Computed values

| crystal | space group | system | functional | result |
|---|---|---|---|---|
| Hf3O12Y4 | P-1 | - | r2SCAN meta-GGA | electron mass (at 15° from [01−1]) 1.7 m_e; electron mass (at 29° from [1−1−1]) 2.5 m_e; electron mass (at 19° from the normal to the bc plane) 5.4 m_e |
| barium cuprate | Cmcm | T = 600 K | r2SCAN meta-GGA | frequency below which heat is carried (50%) 51 cm-1; frequency below which heat is carried (90%) 200 cm-1 |
| Mn11Nb4V3 | P-3m1 | (02-21)-oriented surface | r2SCAN meta-GGA | surface energy 2.16 J/m² |
| CaF5Ru | C2/c | - | r2SCAN meta-GGA | energy above hull 35 meV/atom; cohesive energy 4.68 eV/atom; density 3.73 g/cm³ |